Task: estimate the r2SCAN meta-GGA result for neutral V_In in CuInSe4Zn2 (space group No. 121) (In-rich).
Answer: formation energy of the unrelaxed defect 3.82 eV

Task: estimate the r2SCAN meta-GGA result for neutral V_Se in F3SeSr3 (space group No. 148) (Se-rich).
Answer: formation energy of the unrelaxed defect 5.06 eV and change in net magnetisation 0.0 Bohr magnetons

Task: estimate the r2SCAN+rVV10 result for neutral V_Se in Ge4SSe3 (space group No. 2) (site 2i at 0.3 0.81 0.85, Se-rich).
Answer: formation energy of the unrelaxed defect 2.86 eV and change in net magnetisation 0.0 Bohr magnetons

Task: estimate the r2SCAN+rVV10 result for neutral V_In in AlIn3Sb4 (space group No. 215) (In-rich).
Answer: formation energy of the unrelaxed defect 3.29 eV

Q: What does r2SCAN+U give for neutral V_Ba in BaMoO3 (space group No. 123) (Ba-rich) (remark: Another defect let the crystal relax to a form that is 19 meV per atom lower, so the crystal is unstable at 0 K, and these numbers are for the undistorted form)?
A: The formation energy of the unrelaxed defect is 6.62 eV.

Task: estimate the r2SCAN meta-GGA result for neutral V_As in chalcopyrite magnesium germanium arsenide (As-rich).
Answer: formation energy of the unrelaxed defect 2.71 eV and change in net magnetisation 1 Bohr magnetons

Task: estimate the r2SCAN meta-GGA result for neutral V_Pt in A15 PtTi3 (Pt-rich).
Answer: formation energy of the unrelaxed defect 5.85 eV

Task: estimate the r2SCAN meta-GGA result for neutral V_Ta in cubic double perovskite Ba2O6ScTa (Ta-rich).
Answer: formation energy of the unrelaxed defect 20.13 eV and change in net magnetisation 1 Bohr magnetons

Task: estimate the r2SCAN meta-GGA result for neutral V_S in AgAsS3Zn (space group No. 9) (site 4a at 0.38 0.37 0.15, S-rich).
Answer: formation energy of the unrelaxed defect 2.90 eV and change in net magnetisation 0.0 Bohr magnetons

Q: What does r2SCAN+rVV10 give for a neutral Se vacancy in WSeS (space group P-3m1) (Se-rich)?
A: The formation energy of the unrelaxed defect is 3.16 eV and the change in net magnetisation is 0.0 Bohr magnetons.

Task: estimate the r2SCAN meta-GGA result for neutral V_Co in CoPt2S4 (space group No. 74) (Co-rich).
Answer: formation energy of the unrelaxed defect 2.88 eV and change in net magnetisation 0.0 Bohr magnetons

Q: What does r2SCAN meta-GGA give for neutral V_Cu in Cu3Ni (space group No. 221) (Cu-rich)?
A: The formation energy of the unrelaxed defect is 1.52 eV and the change in net magnetisation is 0.0 Bohr magnetons.

Task: estimate the r2SCAN meta-GGA result for neutral V_O in Ca2NO3P (space group No. 62) (site 4c at 0.49 0.25 0.55, O-rich).
Answer: formation energy of the unrelaxed defect 5.60 eV and change in net magnetisation 0.0 Bohr magnetons

Q: What does r2SCAN+rVV10 give for a neutral Hf vacancy in HfGeTe (space group P4/nmm) (Hf-rich)?
A: The formation energy of the unrelaxed defect is 4.03 eV.

Q: What does r2SCAN+rVV10 give for neutral V_Cd in CdHgSe2 (space group No. 31) (Cd-rich)?
A: The formation energy of the unrelaxed defect is 3.70 eV and the change in net magnetisation is 0.0 Bohr magnetons.

Q: What does r2SCAN meta-GGA give for neutral V_Zr in full-Heusler Ni2SnZr (Zr-rich)?
A: The formation energy of the unrelaxed defect is 3.21 eV and the change in net magnetisation is 0.0 Bohr magnetons.

Q: What does r2SCAN meta-GGA give for neutral V_O in M-LiO8Ta3 (site 8f at 0.15 0.05 0.06, O-rich)?
A: The formation energy of the unrelaxed defect is 6.44 eV and the change in net magnetisation is 0.0 Bohr magnetons.

Task: estimate the r2SCAN meta-GGA result for neutral V_Ag in AgOs4Zr5 (space group No. 123) (Ag-rich).
Answer: formation energy of the unrelaxed defect 1.14 eV

Q: What does r2SCAN meta-GGA give for neutral V_Mo in B2Mo2Ta (space group No. 127) (Mo-rich)?
A: The formation energy of the unrelaxed defect is 2.86 eV and the change in net magnetisation is 0.0 Bohr magnetons.

Q: What does r2SCAN meta-GGA give for neutral V_Ga in chalcopyrite AsGa2P (Ga-rich)?
A: The formation energy of the unrelaxed defect is 4.43 eV.

Q: What does r2SCAN meta-GGA give for neutral V_Zr in CZn3Zr3 (space group No. 227) (Zr-rich)?
A: The formation energy of the unrelaxed defect is 3.93 eV and the change in net magnetisation is 0.0 Bohr magnetons.